| crystal | symmetry | method | highest Mn on-site moment magnitude within atom-centered spheres [μB] | highest Yb on-site moment magnitude within atom-centered spheres [μB] |
|---|---|---|---|---|
| YbMnF7 | P21 | HSE06 | 2.50 | 0.99 |